First-principles data

According to DFT (r2SCAN), a hydrogen atom occupying a nitrogen site in melt-quenched amorphous SiN1.333 (site average) (remark: the same calculation in HSE06 failed its lab check in oxides; a learned potential made the glass) has a (2+/1+) level relative to the valence band maximum of 1.24 eV, a (1+/0) level relative to the valence band maximum of 0.37 eV, a (0/1−) level relative to the valence band maximum of 2.54 eV and a (2+/0) level relative to the valence band maximum of 0.81 eV.

According to hybrid DFT (HSE06), an oxygen vacancy in HTeO3 (Pna2_1) (Wyckoff site 4a, x = 0.15, y = 0.84, z = 0.22) has a (2+/0) level relative to the valence band maximum of 0.62 eV and a (2+/0) level's depth below the conduction band minimum of 3.34 eV.